{"formula": "Ru2SeS3", "sg": "P21", "xc": "DFT (r2SCAN)", "elastic constant (C11) [GPa]": 399, "elastic constant (C12) [GPa]": 60.2, "elastic constant (C13) [GPa]": 60.8, "elastic constant (C22) [GPa]": 398, "elastic constant (C23) [GPa]": 60.1, "elastic constant (C33) [GPa]": 397}
{"formula": "IrCaSi3", "sg": "I4mm", "xc": "DFT (r2SCAN)", "density [g/cm³]": 6.08, "energy above competing phases [meV/atom]": -5, "cohesive energy [eV/atom]": 5.31, "states at Fermi level [per eV per atom]": 0.37}